| Crystal | Symmetry | Theory | Calculated least direct gap [eV] | Calculated band gap with spin-orbit coupling [eV] |
|---|---|---|---|---|
| TlAc2CoO6 | P4mm | r2SCAN+U | 1.63 | 1.58 |